Computed values

1. Ag$_{2}$KPS$_{4}$ in I$\bar{4}$2m: DFT-r2SCAN (remark: signs depend on the cell's orientation) Pockels coefficient (r41) 4.47 pm/V, Pockels coefficient (r63) 3.77 pm/V
2. Ga$_{2}$PbO$_{4}$ in Ama2: DFT-r2SCAN (remark: signs depend on the cell's orientation) Pockels coefficient (r51) -2.95 pm/V, Pockels coefficient (r33) -1.42 pm/V, Pockels coefficient (r42) 0.83 pm/V, Pockels coefficient (r13) -0.50 pm/V, Pockels coefficient (r23) 0.14 pm/V
3. 3C-SiC in F-43m: DFT-r2SCAN (remark: signs depend on the cell's orientation) Pockels coefficient (r41) -0.48 pm/V
4. Cs2CdV2O6Cl2 in Cm: DFT-r2SCAN (remark: signs depend on the cell's orientation) Pockels coefficient (r23) 0.97 pm/V, Pockels coefficient (r53) 0.52 pm/V, Pockels coefficient (r11) 0.38 pm/V, Pockels coefficient (r31) 0.28 pm/V
5. ordered Mg$_{0.5}$Cd$_{0.5}$Se in R3m: r2SCAN and r2SCAN+rVV10 (remark: signs depend on the cell's orientation) Pockels coefficient (r22) -2.05 pm/V, Pockels coefficient (r33) 1.89 pm/V, Pockels coefficient (r13) -1.29 pm/V, Pockels coefficient (r51) -1.21 pm/V
6. BiAlB$_{2}$O$_{6}$ in C2: DFT-r2SCAN (remark: signs depend on the cell's orientation) Pockels coefficient (r52) 1.49 pm/V, Pockels coefficient (r32) -1.27 pm/V
7. GeAsP in C2: r2SCAN and r2SCAN+rVV10 (remark: signs depend on the cell's orientation) Pockels coefficient (r32) -1.49 pm/V, Pockels coefficient (r43) -1.45 pm/V, Pockels coefficient (r61) 1.45 pm/V, Pockels coefficient (r52) -1.34 pm/V, Pockels coefficient (r12) 1.30 pm/V, Pockels coefficient (r63) -1.24 pm/V
8. Sr2SeO5 in I4mm: DFT-r2SCAN (remark: signs depend on the cell's orientation) Pockels coefficient (r33) -1.97 pm/V, Pockels coefficient (r51) 1.63 pm/V, Pockels coefficient (r13) -0.34 pm/V
9. RbScSe$_{2}$O$_{6}$ in P6$_{3}$mc: DFT-r2SCAN (remark: signs depend on the cell's orientation) Pockels coefficient (r33) 0.79 pm/V, Pockels coefficient (r51) -0.75 pm/V, Pockels coefficient (r13) 0.55 pm/V
10. Sb6O5F8 in P1: r2SCAN and r2SCAN+rVV10 (remark: signs depend on the cell's orientation) Pockels coefficient (r22) 0.17 pm/V, Pockels coefficient (r32) -0.16 pm/V, Pockels coefficient (r41) 0.12 pm/V, Pockels coefficient (r12) -0.10 pm/V, Pockels coefficient (r43) -0.10 pm/V, Pockels coefficient (r52) -0.09 pm/V
11. Be$_{2}$GeSiP$_{4}$ in I$\bar{4}$: DFT-r2SCAN (remark: signs depend on the cell's orientation) Pockels coefficient (r63) -1.08 pm/V, Pockels coefficient (r41) -0.98 pm/V, Pockels coefficient (r51) 0.03 pm/V, Pockels coefficient (r13) -0.01 pm/V
12. ordered GeSe$_{0.5}$S$_{1.5}$ in Cm: r2SCAN and r2SCAN+rVV10 (remark: signs depend on the cell's orientation) Pockels coefficient (r11) -0.51 pm/V, Pockels coefficient (r23) -0.28 pm/V, Pockels coefficient (r33) 0.27 pm/V, Pockels coefficient (r42) -0.23 pm/V, Pockels coefficient (r53) -0.12 pm/V, Pockels coefficient (r51) 0.11 pm/V